Simulation summary

formula  symmetry  case  method  remark  result
orthorhombic Tl₂Ge₂O₇  Imma, #74  (110) facet  r2SCAN meta-GGA  may be polar  surface energy γ 1.18 J m⁻²
tetragonal ordered Mg₀.₅Zn₀.₅S  P4̄m2, #115  -  r2SCAN meta-GGA  -  mass density 3.03 g/cm^3; decomposition energy ΔEd (compound minus competing phases) 31 meV atom⁻¹; E_coh 3.57 eV per atom
hexagonal Au₆Ba₂Si₃  P6̄2m, #189  -  r2SCAN meta-GGA  -  ħω_p 3.84 eV; Fermi velocity vF (rms) 5.74 ×10⁵ m/s; resistivity–mean free path product (ρλ) 21.0 ×10⁻¹⁶ Ω m²; minimum plasma frequency 3.57 eV; maximum plasma frequency 4.34 eV; figure of merit ρλ along the optimal transport axis 17.5 ×10⁻¹⁶ Ω m²
YVO4  I41/amd  -  revTPSS  doubtful: it includes the strain energy of another functional's geometry  formation enthalpy -2.97 eV per atom
trigonal V₂Tl₄O₇  P3̄m1, #164  -  r2SCAN meta-GGA  -  specific heat at constant volume at 298 K 0.256 J/g·K
rhombohedral ordered In₀.₅Al₀.₅As  R3m, #160  -  r2SCAN+rVV10  -  As 4p orbital occupancy per atom 3.8; occupied As 4p band centre relative to the VBM -2.76 eV
tetragonal HfSiO₄  I4₁/amd, #141  vacancy on the Hf sublattice neighboring Ti incorporated on the Hf sublattice  HSE06 hybrid DFT  -  association energy (neutral pair from neutral constituents, positive means attraction) 0.69 eV
zinc fluoride (100) deposited on beryllium oxide (112̄0)  -  -  r2SCAN+rVV10  -  W_sep 1.29 J m⁻²; shortest nearest-neighbor distance across the interface 1.59 Å; interfacial dipole shift -0.114 eV
ScIr/zinc oxide (0001)  -  -  r2SCAN with HSE06 band edges  this method failed its lab check  n-type Schottky barrier -1.14 eV; p-type Schottky barrier 3.64 eV
tetragonal Au₆BaSi₂  P4/mmm, #123  -  r2SCAN meta-GGA  -  ħω_p 4.84 eV; Fermi velocity vF (rms) 8.41 ×10⁵ m/s; resistivity–mean free path product (ρλ) 18.3 ×10⁻¹⁶ Ω m²; minimum plasma frequency 4.04 eV; maximum plasma frequency 5.19 eV; figure of merit ρλ along the optimal transport axis 16.1 ×10⁻¹⁶ Ω m²
rhombohedral TiCa₃O₄  R3̄m, #166  -  r2SCAN+U  -  theoretical direct band gap 1.19 eV
CuMgSi2O6  C2/c  -  HSE06 hybrid DFT  -  maximum magnitude of the atomic-sphere moment μ(Cu) 0.79 μ_B